We ran r2SCAN+U on yttrium platinum gallium oxide (YPtGaO$_{5}$) (space group Pbam, no. 55) and found that its formation energy is -2.24 eV per atom. When ScZr2P3 (space group Pnma) is calculated with DFT-r2SCAN, the colour CIELAB (L*) is 65, the colour CIELAB (a*) is -2, the colour CIELAB (b*) is -4 and the colour CIELAB (C*) is 4. When NbBaAsO$_{6}$ (space group P312, no. 149) is calculated with DFT-HSE06, the calculated band gap is 3.71 eV. We ran r2SCAN+rVV10 on lanthanum silver antimonide (La$_{2}$AgSb$_{4}$) (space group P$\bar{4}$m2, no. 115) and found that its colour CIELAB (L*) is 67, its colour CIELAB (a*) is 3, its colour CIELAB (b*) is -4 and its colour CIELAB (C*) is 5. When lithium magnesium hafnium sulfide (Li$_{2}$MgHfS$_{4}$) (space group I$\bar{4}$m2, no. 119) is calculated with phonons at Γ and the response to a field (r2SCAN+rVV10), the static permittivity, as AMSET was given it is 42.6 and the polar phonon's effective energy is 34 meV. When Cu9Ag (space group Cmmm) is calculated with DFT-r2SCAN, the colour CIELAB (L*) is 85, the colour CIELAB (a*) is 0.00, the colour CIELAB (b*) is 8 and the colour CIELAB (C*) is 8. We ran r2SCAN shifted to the HSE06 gap on lithium barium cerium oxide (Li$_{2}$Ba$_{2}$CeO$_{5}$) (space group C2/m, no. 12) and found that its refractive index at 589 nm (at 22° from a) is 1.90, its refractive index at 589 nm (along b) is 2.00 and its refractive index at 589 nm (at 49° from c) is 2.03. When the (110) surface of potassium osmium bromide (K$_{2}$OsBr$_{6}$) (space group C2/m, no. 12) (5.9 Å thick) is calculated with DFT-HSE06, the calculated band gap is 1.51 eV. When a F-for-O substitution in Be$_{2}$RbP$_{3}$O$_{10}$ (space group C2/c, no. 15) (8f (0.17, 0.07, 0.86), growth conditions giving the lowest defect formation energy) is calculated with r2SCAN with HSE06 band edges, the formation energy with Fermi level in mid gap is 1.29 eV. We ran DFT-HSE06 on purple plague (AuAl2) (space group Fm-3m) (+2.4% biaxial strain in the (001) plane) (remark: without LO-TO splitting) and found that its highest zone-center phonon is 282 cm⁻¹. We ran r2SCAN+rVV10 on the V-Fe compound V$_{3}$Fe$_{2}$ (space group C2/m, no. 12) and found that its formation energy is 0.07 eV per atom. We ran r2SCAN+rVV10 on BiScS3 (space group P21/m) and found that its mean phonon frequency (Bi) is 76 cm-1, its mean phonon frequency (Sc) is 206 cm-1 and its mean phonon frequency (S) is 222 cm-1. When an In vacancy in CrVO4-type VInO$_{4}$ is calculated with DFT-HSE06, the transition level above valence band (-1/-3) is 1.89 eV and the transition level below conduction band (-1/-3) is 2.82 eV. When Sr5BiNi2O10 (space group I4/mmm) is calculated with r2SCAN+U, the magnetic moment is 0.06 μB per atom. When the (101) surface of Ge$_{2}$Si (space group I4$_{1}$/amd, no. 141) (3.9 Å film with H-terminated surfaces) is calculated with AM05, the surface ionization energy is 4.79 eV. When strontium calcium bromide (SrCa$_{3}$Br$_{8}$) (space group R$\bar{3}$m, no. 166) is calculated with r2SCAN+SOC, the valence spin splitting is 0.00 meV, the valence spin splitting coefficient α is 0.00 eV Å, the conduction spin splitting is 0.00 meV and the conduction spin splitting coefficient α is 0.00 eV Å.